DFT results

Task: estimate the r2SCAN with the coupling to phonons result for LaMgAg in P6̄2m (spin-orbit: if heavy).
Answer: Sommerfeld constant from r2SCAN with any spin-orbit coupling correction included 12.48 mJ/(mol K²)

Q: What does r2SCAN with the coupling to phonons give for Ti₃GaC₄ in Pm3̄m?
A: The Sommerfeld constant from r2SCAN with any spin-orbit coupling correction included is 6.51 mJ/(mol K²).

Q: What does Eliashberg theory (on r2SCAN's linear response, with PBEsol's spin-orbit correction) give for tetradymite-type Hf₂PTe₂ in R3̄m?
A: The Sommerfeld constant from r2SCAN with any spin-orbit coupling correction included is 4.84 mJ/(mol K²), the anisotropic Migdal–Eliashberg critical temperature Tc (r²SCAN, SOC-corrected where applicable) is 0.2 K, the electron-phonon coupling parameter λel-ph is 0.394, the r2SCAN-based isotropic Migdal–Eliashberg critical temperature corrected for spin-orbit interaction where applicable is 0.2 K, the clean-limit λL (r2SCAN, SOC-corrected where applicable) is 64 nm and the clean-limit coherence length (r2SCAN, with any SOC correction) is 3099 nm.

Q: What does Eliashberg theory (on r2SCAN's linear response, with PBEsol's spin-orbit correction) give for Ge₅Te₆ in R3̄m?
A: The Sommerfeld constant from r2SCAN with any spin-orbit coupling correction included is 30.87 mJ/(mol K²), the anisotropic Migdal–Eliashberg critical temperature Tc (r²SCAN, SOC-corrected where applicable) is 4.6 K, the electron-phonon coupling parameter λel-ph is 0.93, the r2SCAN-based isotropic Migdal–Eliashberg critical temperature corrected for spin-orbit interaction where applicable is 4.3 K, the relative spread of the superconducting gap over the Fermi surface (r2SCAN, with any SOC correction) is 34 % and the clean-limit λL (r2SCAN, SOC-corrected where applicable) is 98 nm.